Computed values

| crystal | symmetry | system | method | result |
|---|---|---|---|---|
| monoclinic HfPtO₄ | C2/m, No. 12 | - | HSE06+BSE | energy of the lowest bright exciton 3.177 eV |
| cubic LiMgRhH₆ | F4̄3m, No. 216 | - | HSE06+BSE | energy of the lowest bright exciton 4.096 eV; refractive index at 589 nm with excitons 2.382 |
| RbPtO6I | P312 | +1.6% biaxial strain in the (11-20) plane | HSE06+BSE | energy of the lowest bright exciton 3.132 eV |